Rb2Cu3Se3 [Cmcm] by r2SCAN+rVV10, from the optical spectrum → Drude plasma frequency 2.61 eV
YFe5Ga7 [Imm2] by r2SCAN, from the optical spectrum → Drude plasma frequency 3.49 eV
Li8AlN [P3m1, trigonal] by r2SCAN, from the optical spectrum → Drude plasma frequency 5.14 eV
LaPd6Sn4 [P-6m2, hexagonal] by r2SCAN, from the optical spectrum → Drude plasma frequency 3.53 eV
Pd6SnBi2 [Pnma, orthorhombic], wavelength: 633, thickness: 10 by r2SCAN+rVV10, from the optical spectrum → Drude plasma frequency 3.44 eV
K3C4S [P-3m1, trigonal] by r2SCAN+rVV10, from the optical spectrum → Drude plasma frequency 2.51 eV